With r2SCAN+rVV10 with HSE06 band edges, we obtain for a N atom occupying a Te lattice site (NTe) in BiSbTe3 (space group P2/m) (site 2n at 0.28 0.5 0.36, in the growth that favours it most) a ΔH_f (E_F = E_VBM + E_g/2) of 2.98 eV.

With r²SCAN, we obtain for wurtzite-derived beryllium silicon nitride a peak electromechanical coupling k² of the shear thickness mode of 0.2 %, a largest thin-film piezoelectric coefficient e_31,f of 0.21 C m⁻² and a maximum energy harvesting figure of merit of 0.6 GPa.

Calculations on V6GeAs (space group Pm-3) with r²SCAN yield an ω_p of 3.18 eV, a root-mean-square Fermi velocity of 2.29 ×10⁵ m/s and an interconnect figure of merit ρλ of 12.4 ×10⁻¹⁶ Ω m².

With harmonic phonons (r2SCAN+U, with PBEsol+U's Born charges), we obtain for BaFeSi4O10 (space group P4/ncc) (element: Fe) a lowest optical phonon frequency at Γ from r2SCAN+U (negative if imaginary) of 29 1/cm, an ω_max(Γ) (r2SCAN+U, no LO-TO splitting) of 1284 1/cm, a lowest vibrational frequency among modes that double the unit cell (r2SCAN with Hubbard U, negative for an unstable mode) of -21 1/cm, a largest imaginary phonon frequency (r2SCAN+U, reported as negative, 0 if none) of -21 1/cm and a phonon ω_max (r2SCAN+U) of 1284 1/cm.

Calculations on CsGaCl3 (space group P-1) with r2SCAN+rVV10 yield a calculated E_gap of 4.3 eV.

Calculations on Ra2YbSbO6 (space group Fm-3m) with r²SCAN yield an E_f of -2.8 eV/atom.

With MVS, we obtain for Ca3SeTe2 (space group P-3m1) an electron band mass of 0.37 m₀.

With optB88-vdW, we obtain for the neutral B interstitial (B_i) in Pd3Cu13 (space group Amm2) (32-atom cell, Pd-rich) (remark: doubtful: it includes the strain energy of another functional's geometry) a formation energy of 1.3 eV.

With r²SCAN, we obtain for V6MnGe (space group Pm-3) (remark: metallic, and in good metals electrons carry most of the heat) a Pugh's ductility index (B/G) of 1.63, a longitudinal speed of sound of 6.63 km s⁻¹, a transverse elastic wave velocity v_t of 3.85 km s⁻¹, an average sound velocity of 4.27 km s⁻¹, a Debye temperature of 540 K and a minimum lattice thermal conductivity of 1.4 W/m-K.

Calculations on LuAg3Cl6 (space group R-3) with r2SCAN+rVV10 yield a modulus of the chlorine nuclear quadrupole coupling e²Qq/h of 8.82 MHz and a frequency of the uppermost Cl NQR line of 5.04 MHz.

With HSE, we obtain for SnBGe10 (space group P1) (close pair) (remark: doubtful: it includes the strain energy of another functional's geometry) a pair interaction energy E_int (negative values indicate attraction) of 0.119 eV.

Calculations on the (010) surface of Ca3In2As4 (space group Pnnm) (ending in Ca over As) with r2SCAN+rVV10 yield a surface formation energy of 0.9 J/m2.

Calculations on a (11-20)-oriented surface of ordered BaS0.25Se0.75 (space group R-3m) (4.6 Å film) with DFT-LDA (remark: doubtful: it includes the strain energy of another functional's geometry) yield a surface formation energy of 0.6 J/m2.

With r2SCAN and r2SCAN+rVV10, we obtain for CaSn3S4 (space group Pm) a frequency of the highest polar LO mode of 286 1/cm.

Calculations on the (100) surface of YMnNiGe2 (space group I-4m2) (6.0 Å film) with PBEsol+DMFT yield a largest persistent d-electron local moment in the paramagnet of 3.589 μB and a highest instantaneous on-site magnetic moment of the d electrons of 3.715 μB.

With HSE, we obtain for Ruddlesden-Popper K3Cu2F7 a largest sphere-integrated Cu moment magnitude of 0.84 μB.

Calculations on a F atom occupying an O lattice site (F_O) in BaAg2MgV2O8 (space group P-3) (site 2d at 1/3 2/3 0.98) with r2SCAN with HSE06 band edges (remark: further charges may be stable) yield an E_ZPL (hole capture, initial charge 0) of 2.82 eV, a reorganisation energy λ for hole capture by a centre of charge 0 of 1.05 eV, an average phonon energy for hole capture in charge state 0 of 65 meV, a HR factor S, lower limit (h⁺ capture, charge state 0) of 16.1 and an E_em (radiative h⁺ capture, initial charge 0) of 1.76 eV.

With r2SCAN+rVV10, we obtain for Nb3MoSe8 (space group Pm) an average Bader volume of Nb of 13.7 Å3, an average Bader volume of Mo of 14.6 Å3 and an average Bader volume of Se of 25.8 Å3.

Calculations on ordered In2.5Ga0.5S4 (space group I-4) (at 4 GPa) with r²SCAN yield a minimum optical phonon frequency ω_min at the Γ point (imaginary modes negative) of -37.79 1/cm.

With r2SCAN with spin–orbit coupling, we obtain for YScN2 (space group R-3m) (remark: The undoped crystal's own electrons and holes change the coefficient by 10 μV/K or more up to 10¹⁹ per cm³ at 600 K and up to 10¹⁹ at 900 K, and the second set's often at heavier doping and lower temperature too. Those values, of which some even have their sign reversed, hang on the gap, and on giving electrons and holes the same relaxation time. r2SCAN usually makes a gap too narrow. HSE06 gives these bands a gap of 0.94 eV) an intrinsic Seebeck coefficient along the a axis at 300 K of -325 μV K⁻¹, an intrinsic Seebeck coefficient along the a axis at 600 K of -167 μV K⁻¹, an intrinsic Seebeck coefficient along the a axis at 900 K of -116 μV K⁻¹, a thermopower S (undoped, c direction, 300 K) of -318 μV K⁻¹, a thermopower S (undoped, c direction, 600 K) of -185 μV K⁻¹ and a thermopower S (undoped, c direction, 900 K) of -133 μV K⁻¹.

Calculations on BaAgSeF (space group P4/nmm) (+3% uniaxial strain along [100], other dimensions held) with HSE (remark: without LO-TO splitting) yield a highest-frequency Γ mode without LO–TO splitting of 252 1/cm.

Calculations on Nb3P6TeO24 (space group R3) with r2SCAN shifted to the HSE06 gap yield a calculated optical absorption onset relative to E_g of 0.01 eV, a direct absorption onset at α = 10 μm⁻¹ of 1.14 eV, an optical absorption coefficient for vertical transitions at a wavelength of 589 nm of 0.00 per μm and an ideal solar cell efficiency η (thickness L = 0.5 μm, direct absorption) of 18.9 %.

With r2SCAN+rVV10, we obtain for Ca2MgSbAs (space group Cmc21) a pressure coefficient of the band gap dE_g/dP of -24.5 meV/GPa, a calculated slope of E_g versus the natural logarithm of volume of 1.07 eV, a calculated volume deformation potential of the minimum direct band gap of 0.68 eV and a bulk modulus of elasticity of 43.5 GPa.

Calculations on Ba2AlSi (space group Amm2) with r²SCAN yield an Im ε_inter at ħω = 3 eV of 12 and an Im ε_inter at ħω = 5 eV of 5.4.

Calculations on ferroelectric lithium tantalate (space group R3c) (+3% biaxial strain in the (0001) plane) with r²SCAN yield a strain energy of 12.97 meV atom⁻¹ and a mean biaxial stress (tension positive) of 6.679 GPa.

Calculations on MnCo2 (space group Fd-3m) with GGA-PBEsol yield a mean density of states in a window of roughly ±0.2 eV centred on E_F of 1.103 states/eV per atom, a spin polarization near E_F of -55.39 %, a Voigt–Reuss–Hill shear modulus of 71.11 GPa, a VRH Young's modulus of 189.0 GPa, a second-order elastic constant C11 of 244.7 GPa and a second-order elastic constant C12 of 154.0 GPa.

With r²SCAN, we obtain for Y5BS4 (space group I4/m) an absorption cross section per unit volume of a small sphere in water from 400 to 700 nm of 24 μm²/μm³ and an absorption cross section per unit volume of a small sphere in water from 700 to 1350 nm of 16 μm²/μm³.

Calculations on a Li atom occupying a Zn lattice site (LiZn) in CdZn2S3 (space group Cc) (site 4a at 0.0 0.25 0.5) with HSE yield a transition level (-1/+1) above E_v of 0.25 eV and a transition level (-1/+1) below E_c of 2.57 eV.

Calculations on Nd3Ag4Sn4 (space group Immm) with r²SCAN yield a ρ_calc of 8.31 g/cc, a signed distance to the hull of all other phases (positive above) of -35 meV atom⁻¹ and a total DOS at the Fermi energy of 0.20 per eV per atom.

Calculations on a Mg atom occupying a Cu lattice site (MgCu) in Rb2Cu2TiS4 (space group P42/mcm) with r2SCAN with HSE06 band edges (remark: further charges may be stable) yield an E_ZPL (hole capture, initial charge 0) of 1.65 eV, a reorganisation energy λ for hole capture by a centre of charge 0 of 0.33 eV, an average phonon energy for hole capture in charge state 0 of 38 meV, a HR factor S, lower limit (h⁺ capture, charge state 0) of 8.5, a classical barrier for nonradiative hole capture in charge state 0 of 1.33 eV and an E_em (radiative h⁺ capture, initial charge 0) of 1.32 eV.

Calculations on a neutral S vacancy in WSeS (space group P-3m1) (S-rich) with r2SCAN+rVV10 yield an unrelaxed defect formation energy of 3.69 eV and a change in total magnetic moment of 0.0 μB.

With r²SCAN, we obtain for Pd6PtGe (space group Cmmm) a Pd 4d PDOS per atom integrated over occupied states of 9.3, a centroid of the occupied Pd 4d PDOS (E_F = 0) of -2.78 eV, a Pt 5d PDOS per atom integrated over occupied states of 9.0, a centroid of the occupied Pt 5d PDOS (E_F = 0) of -2.84 eV, a Ge 4s PDOS per atom integrated over occupied states of 1.4 and a centroid of the occupied Ge 4s PDOS (E_F = 0) of -9.29 eV.